{"compound": "Cu2 La1 Y2", "space_group": "P4/mbm, no. 127", "method": "DFT (r2SCAN)", "convex hull distance ΔE_hull [meV atom⁻¹]": 97, "E_coh [eV/atom]": 4.09, "electronic DOS g(EF) [per eV per atom]": 1.20, "unrenormalised electronic heat capacity coefficient [mJ/(mol K²)]": 14.20, "crystallographic density Dx [g/cm^3]": 6.04}